First-principles data

r²SCAN gives Sc5CoRh4 [P4/mmm] (remark: metallic, and in good metals electrons carry most of the heat) a bulk modulus divided by modulus of rigidity of 2.10, a speed of sound (longitudinal) of 5.68 km/s, a S-wave velocity V_S of 3.07 km/s, an average elastic wave velocity v_m of 3.42 km/s, a θ_D of 402 K and a minimum lattice thermal conductivity of 1.0 W/mK.
r²SCAN predicts that YMgZr2Ir4 [R-3m] has a magnitude of the spin contribution to the iridium magnetic moment in the presence of SOC of 0.22 μ_B and a total m_s (with SOC) of 0.71 μB per formula unit.
r²SCAN+rVV10 gives Pa-3 PtP2(100) on I41/amd BaCu2O2(001) a work of separation of 1.30 J/m2, a shortest interatomic distance across the interface of 2.23 Å and an interface dipole of 1.90 eV.
r²SCAN predicts that HgBeSe2 [Pna21] has an elastic constant C44 of 25.3 GPa, an elastic constant C55 of 23.6 GPa and an elastic constant C66 of 28.7 GPa.
r²SCAN+rVV10 predicts that I4/mmm Sr3Ti2O7(001) on Imma Zn2SnO4(001) [spinel (100)] has a work of separation of 1.43 J/m2, a shortest interatomic distance across the interface of 1.94 Å and an interface dipole of -2.12 eV.
HSE gives Ni5V2O8(OH)4 [C2/m] a size of the largest magnetic moment inside any nickel atomic sphere of 1.72 μ_B.
r²SCAN predicts that Ti5Si4 [Pnma] has a B_0 of 150 GPa.
r²SCAN+rVV10 gives ScSb3Te6 [R-3m] an energy above hull (E_hull) of 8 meV atom⁻¹, a cohesion energy of 3.21 eV per atom, a theoretical density of 6.03 g cm⁻³ and a ΔE_f with SOC of -0.439 eV per atom.
r²SCAN predicts that Ta3W [P2/m] has an average net Bader charge per Ta atom of 0.25 e and an average net Bader charge per W atom of -0.74 e.
GGA-PBEsol gives TiIrAl3 [P3m1] a lowest Γ-point phonon frequency excluding acoustic modes (imaginary reported as negative) of 124.4 1/cm.
r²SCAN+rVV10 predicts that LaCo2Pt3 [Cmmm] has a total magnetic moment per atom of 0.7 μB/atom.
r²SCAN gives In5P3AsSb [Cm] (+0.75% biaxial strain in the (001) plane) a lowest Γ-point phonon frequency excluding acoustic modes (imaginary reported as negative) of 44.46 1/cm.
r²SCAN gives Sc6Si2AsSe3 [C2/m] a 3d orbital population per Sc atom (occupied states) of 1.8, a DOS-weighted average of E − E_F over occupied Sc 3d states of -2.79 eV, a 3p orbital population per Si atom (occupied states) of 3.4, a DOS-weighted average of E − E_F over occupied Si 3p states of -1.96 eV, a 4s orbital population per As atom (occupied states) of 1.6 and a DOS-weighted average of E − E_F over occupied As 4s states of -11.39 eV.
r²SCAN predicts that Mn3ZnCN [P-3m1] has a computed E_gap of 0.0 eV.
perturbation theory (r²SCAN) gives SiTe2 [Fdd2] (temperature: 900, bands: hse06, carriers: electrons, doping: 19) a high-frequency dielectric constant ε_∞ used in the AMSET calculation of 6.9.
r²SCAN gives Fr2Li3GaO4 [Ibam] a conduction-band effective mass along c of 0.30 m₀, an electron effective mass along [100] of 0.35 m₀ and an electron effective mass along b of 0.36 m₀.